Q: What does SevenNet-0 (machine-learned potential) give for tetragonal K2AlInTe4 (I-42m, #121)?
A: The frequency of the lowest Γ-point optical mode (negative values denote imaginary frequencies) is 43.31 cm⁻¹.

Q: What does PET-OMat-S (machine-learned potential) give for In4AsBi3 (P-43m)?
A: The frequency of the lowest Γ-point optical mode (negative values denote imaginary frequencies) is 20.33 cm⁻¹.

Task: estimate the LDA result for wurtzite zinc(II) sulfide.
Answer: frequency of the lowest Γ-point optical mode (negative values denote imaginary frequencies) 71.86 cm⁻¹

Q: What does LDA give for LaAlPb (I41md)?
A: The frequency of the lowest Γ-point optical mode (negative values denote imaginary frequencies) is -90.68 cm⁻¹.

Task: estimate the PET-OMAD-S (machine-learned potential) result for orthorhombic Hf2Ti2CN (Cmmm, #65).
Answer: frequency of the lowest Γ-point optical mode (negative values denote imaginary frequencies) 129.4 cm⁻¹

Q: What does EAM (force field) give for orthorhombic Pt5Al (Cmmm, #65)?
A: The frequency of the lowest Γ-point optical mode (negative values denote imaginary frequencies) is 85.25 cm⁻¹.

Task: estimate the rVV10 result for AgAuBr2Cl2 (P-1).
Answer: frequency of the lowest Γ-point optical mode (negative values denote imaginary frequencies) 26.57 cm⁻¹

Q: What does r2SCAN give for hexagonal ScAgGa (P-6m2, #187) (+1.5% [1-100] uniaxial strain, lateral dimensions fixed)?
A: The frequency of the lowest Γ-point optical mode (negative values denote imaginary frequencies) is 95.02 cm⁻¹.

Q: What does r2SCAN give for monoclinic LiGaSTe (Cc, #9)?
A: The frequency of the lowest Γ-point optical mode (negative values denote imaginary frequencies) is 68.68 cm⁻¹, the direction-averaged optical dielectric constant is 5.806 and the mean long-wavelength refractive index is 2.410.

Q: What does PBEsol give for trigonal Sc2Hf3N4 (P-3m1, #164)?
A: The frequency of the lowest Γ-point optical mode (negative values denote imaginary frequencies) is 65.27 cm⁻¹, the phonon-limited basal-plane resistivity at 300 K is 77.78 μΩ cm, the phonon-limited resistivity along the c axis at 300 K is 70.38 μΩ cm, the total EPC strength λ is 0.633 and the electron mean free path (EMFP) at 300 K is 3.663 nm.

Task: estimate the PBEsol result for cubic Nb3W5 (Im-3m, #229).
Answer: frequency of the lowest Γ-point optical mode (negative values denote imaginary frequencies) 142.2 cm⁻¹, total EPC strength λ 0.208 and electron mean free path (EMFP) at 300 K 22.57 nm

Q: What does PBEsol give for AgCu2Al (Pmm2)?
A: The frequency of the lowest Γ-point optical mode (negative values denote imaginary frequencies) is 117.2 cm⁻¹.